Computed values

| compound | space group | system | method | average Mössbauer isomer shift (IS) referenced to CaSnO3 or SnO2 [mm/s] |
|---|---|---|---|---|
| ordered Ni3Sn0.75Si0.25 | P4/mmm | 119Sn Mössbauer spectroscopy | r2SCAN | 1.42 |
| Ba2CaMg3Sn4 intermetallic | P-4m2 | 119Sn Mössbauer spectroscopy | r2SCAN | 2.04 |
| La2MgAg4Sn3 intermetallic | P-4m2 | 119Sn Mössbauer spectroscopy | r2SCAN | 1.77 |
| Sr2RhPt3Sn4 intermetallic | P-4m2 | 119Sn Mössbauer spectroscopy | r2SCAN | 1.69 |
| CaZn2Sn2 intermetallic | P21/m | 119Sn Mössbauer spectroscopy | r2SCAN | 2.01 |
| Y8Sn5P | I-4 | 119Sn Mössbauer spectrum | r2SCAN | 1.83 |
| La2CuSnO6 (lanthanum copper tin oxide) | P21/m | 119Sn Mössbauer spectroscopy | r2SCAN | 0.14 |
| La2Zn2Sn3 intermetallic | Cmcm | 119Sn Mössbauer spectroscopy | r2SCAN | 1.97 |
| SnTaSe2 (tin tantalum selenide) | C2 | 119Sn Mössbauer spectroscopy | r2SCAN | 2.99 |
| Sr3PtSn2 | Pnma | 119Sn Mössbauer spectrum | r2SCAN | 1.95 |
| Sn6Br5Cl7 | Amm2 | 119Sn Mössbauer spectroscopy | r²SCAN+rVV10 | 4.21 |
| Ba2Ir3CuSn4 intermetallic | P-4m2 | 119Sn Mössbauer spectroscopy | r2SCAN | 1.75 |